tin telluride (Cmcm) by r2SCAN+rVV10 -> C11 79.8 GPa, C12 3.0 GPa, C13 44.9 GPa, C22 51.2 GPa, C23 -1.8 GPa, C33 74.0 GPa
CsSm<sub>2</sub>Ag<sub>3</sub>Te<sub>5</sub> (Cmcm), at T = 300 K by r2SCAN+rVV10 -> frequency at 50% cumulative lattice thermal conductivity 21 cm⁻¹, frequency at 90% cumulative lattice thermal conductivity 56 cm⁻¹